GGA-PBEsol predicts that RuOs3Ti4Hf8 (I4/mmm, tetragonal) has a unit cell volume of 573.7 Å³, a number of formula units Z of 2 and a volume per atom of 17.93 Å³.
r²SCAN predicts that HfN (P63/mmc) has a unit cell volume (Z = 2) of 46.03 Å³.
PBE+D3 predicts that B2 RhY (Pm-3m, cubic) has a unit cell volume of 39.00 Å³ and a number of formula units Z of 1.
r2SCAN+U predicts that MoLa3O6 (R-3, rhombohedral) has a volume of the unit cell (hexagonal axes) of 991.2 Å³ and a number of formula units Z of 6.
HSE06 predicts that CaBF5 (I-4m2, tetragonal) has a conventional cell volume (Z = 2) of 207.6 Å³ and a volume per atom of 14.83 Å³.
r²SCAN predicts that Ti2Ge (I4/mcm, tetragonal) has a unit cell volume (12 atoms) of 193.7 Å³ and a volume per atom of 16.14 Å³.
EAM (force field) predicts that MoTaW4 (Cmmm) has a conventional cell volume (12 atoms) of 193.6 Å³.
r²SCAN gives B1 InN a unit cell volume of 100.9 Å³, a number of atoms in the cell of 8 and a volume per atom of 12.61 Å³.